Calculated properties

Formula & Symmetry & Method & Remark & Bulk modulus divided by modulus of rigidity & Longitudinal sound velocity [km/s] & Shear-wave speed cs [km/s] & Average sound velocity [km/s] & Debye temp. [K] & Minimal lattice thermal conductivity (k_min) [W/(m·K)] \\
\hline
Gd8Sn3O8 & C2/m & DFT (r2SCAN) & metallic, and in good metals electrons carry most of the heat & 2.01 & 4.42 & 2.42 & 2.70 & 297 & 0.71 \\
La3Ni2P4Ru2 & P-3m1 & DFT (r2SCAN) & metallic, and in good metals electrons carry most of the heat & 2.36 & 5.38 & 2.80 & 3.13 & 350 & 0.86 \\
CrInS4Zn & Imma & DFT (r2SCAN) & - & 2.13 & 5.64 & 3.03 & 3.39 & 373 & 0.89 \\
Th6Mn23-type Zr6Fe23 & Fm-3m & DFT (r2SCAN) & metallic, and in good metals electrons carry most of the heat & 2.25 & 5.58 & 2.95 & 3.29 & 407 & 1.1 \\